{"compound": "MgTaNbO6", "space_group": "P2_12_12", "method": "r2SCAN meta-GGA", "electron effective mass mn* (density of states) [m_e]": 16, "effective density of states for electrons at T = 300 K [cm^-3]": 1.6e+21, "energy separation between the two lowest conduction bands [eV]": 0.00, "valence-band hole effective mass [m_e]": 5.1, "mdh* [m_e]": 5.7, "effective density of states in the valence band at 300 K [cm^-3]": 3.4e+20}